r²SCAN+rVV10 run on Pm-3m AuZn(111) on R-3c Cr2O3(0001) (remark: this method failed a lab check: work of separation) finished: work of separation = 1.28 J/m²
r²SCAN+rVV10 run on C2/m Nb2Se(001) on P6/mmm LaZn5(11-21) finished: work of separation = 1.59 J/m², shortest distance across = 2.53 Å, contact potential = -0.28 eV
r²SCAN+rVV10 run on Bi2GeO5(100) [Cmc21]/Cu2HgGeS4(001) [I-42m] interface finished: work of separation = 0.59 J/m², shortest distance across = 2.14 Å, interface dipole = -0.23 eV
r²SCAN+rVV10 run on Sn(110) [I41/amd]/ZrRu(100) [Pm-3m] interface, lattice match 2 finished: work of separation = 3.77 J/m², shortest distance across = 2.77 Å, contact potential = 0.434 eV
r²SCAN+rVV10 run on YGe(111) [Cmcm]/Al2O3(100) [C2/m] interface (remark: this method failed a lab check: work of separation) finished: work of separation = 0.57 J/m²
r²SCAN+rVV10 run on Cu2SnTe3(010) [Imm2]/Mo2C(101) [Pbcn] interface finished: work of separation = 2.24 J/m², shortest distance across = 2.02 Å, contact potential = 0.333 eV
r²SCAN+rVV10 run on Sb2Te3(0001) [R-3m]/UO2F2(0001) [R-3m] interface finished: work of separation = 0.298 J/m², shortest distance across = 3.46 Å, interface dipole = -1.75 eV
r²SCAN+rVV10 run on Sn(110) [I41/amd]/TaNi3(100) [Pmmn] interface, lattice match 3 finished: work of separation = 2.63 J/m², shortest distance across = 2.48 Å, contact potential = -0.466 eV
r²SCAN+rVV10 run on YNiSb(110) [F-43m]/HfO2(100) [P42/nmc] interface finished: work of separation = 1.48 J/m², shortest distance across = 2.16 Å, interface dipole = 0.323 eV
r²SCAN+rVV10 run on CuGaS2(110) [I-42d]/ZnTe(110) [F-43m] interface finished: work of separation = 0.325 J/m², shortest distance across = 2.39 Å, interface dipole = 0.503 eV
r²SCAN+rVV10 run on Sb(01-15) [R-3m]/GaF3(0001) [R-3c] interface (remark: this method failed a lab check: work of separation) finished: work of separation = 0.33 J/m²
r²SCAN+rVV10 run on Pd(111) [Fm-3m]/As(0001) [R-3m] interface finished: work of separation = 2.21 J/m², shortest distance across = 2.33 Å, contact potential = 0.892 eV